Calculations on ordered Cd₀.₂Zn₀.₈Te (001) (I4̄m2) with r²SCAN+rVV10 yield a surface energy γ of 0.53 J m-2.
With HISS, we obtain for the (100) surface of Hf2AlSi2 (Immm) (5.7 Å film) (remark: doubtful: it includes the strain energy of another functional's geometry) a surface energy γ of 2.04 J m-2.
With r²SCAN, we obtain for Zn₂BeO₃ (110) (Cmc2₁) a surface energy γ of 1.26 J m-2.
Calculations on Sc₄SiS₂ (001) (Cmcm) (top layer half a layer of ScSi, then Sc) with r²SCAN yield a surface energy γ of 1.31 J m-2.
Calculations on ordered Hf₀.₃₇₅Zr₀.₆₂₅N (011̄2) (R3̄m) with LDA yield a surface energy γ of 1.82 J m-2.
With r²SCAN, we obtain for stannite-type CuZn₂GaSe₄ (110) a surface energy γ of 0.43 J m-2.
Calculations on Tl₂Ge₂O₇ (120) (P2₁/c) with r²SCAN yield a surface energy γ of 0.88 J m-2.
Calculations on BaAgP₃ (011̄2) (R3̄m) with LDA (remark: perhaps lowered by a distortion) yield a surface energy γ of 0.37 J m-2.
With r²SCAN+rVV10, we obtain for half-Heusler HfOsTe (110) a surface energy γ of 1.72 J m-2.
Calculations on SmGaSb₂ (151) (C222₁) with r²SCAN+rVV10 yield a surface energy γ of 0.90 J m-2.
Calculations on cubic antiperovskite Ca₃SbN (110) with r²SCAN+rVV10 yield a surface energy γ of 1.14 J m-2.
With r²SCAN, we obtain for MnGaSi (111) (P4/nmm) a surface energy γ of 1.21 J m-2.
With r²SCAN, we obtain for Au₃HfTe₄ (311) (P4̄3m) a surface energy γ of 0.40 J m-2.
Calculations on CaBeGe (112̄3) (P6̄m2) with r²SCAN yield a surface energy γ of 1.18 J m-2.
With N12, we obtain for Sr₂LaRh (112̄0) (R3m) (d_slab = 10.4 Å) (remark: doubtful: it includes the strain energy of another functional's geometry) a surface energy γ of 0.56 J m-2.
With WC, we obtain for Nb₆Mo₅Mn (001) (Immm) (d_slab = 13.4 Å) (remark: doubtful: it includes the strain energy of another functional's geometry) a surface energy γ of 2.96 J m-2.